Simulation summary

r2SCAN with HSE06 band edges run on orthorhombic BaAgP3O9 in P212121, Sr_Ag, at the allowed chemical potentials that minimize its formation energy (remark: further charges may be stable) finished: formation energy with the Fermi level at midgap = 1.77 eV
r2SCAN+rVV10 with HSE06 band edges run on CaZn2Sb2 in P-3m1, interstitial Zn, in the growth that favours it most (remark: further charges may be stable) finished: formation energy with the Fermi level at midgap = 1.33 eV
r2SCAN with HSE06 band edges run on monoclinic Al4GeO8 in C2/m, Si_Al, 4i site at (0.46, 0, 0.29), under the growth conditions most favorable for the defect (remark: further charges may be stable) finished: formation energy with the Fermi level at midgap = 0.36 eV
r2SCAN with HSE06 band edges run on cubic Cd4Al6MoO16 in I-43m, V_O, Wyckoff site 24g, x = 0.14, y = 0.14, z = 0.57, growth conditions minimizing the defect's E_form (remark: further charges may be stable) finished: formation energy with the Fermi level at midgap = 1.61 eV
r2SCAN with HSE06 band edges run on rhombohedral Al4C3, Si_Al, 6c position, (x, y, z) = (0, 0, 0.13), growth chemical potentials minimizing the defect's E_form (remark: further charges may be stable) finished: formation energy with the Fermi level at midgap = -0.08 eV
r2SCAN with HSE06 band edges run on CuPt-ordered Ga0.5Al0.5As, As_Ga, at the allowed chemical potentials that minimize its formation energy finished: formation energy with the Fermi level at midgap = 1.60 eV